Simulation summary

Ru2Ni4AlGe5 [I4/mmm, tetragonal] | LDA (remark: doubtful: it includes the strain energy of another functional's geometry) | energy of mixing from RuNi2Al3 and RuNi2Ge3 in the P4/mmm structure: -8.137 meV/atom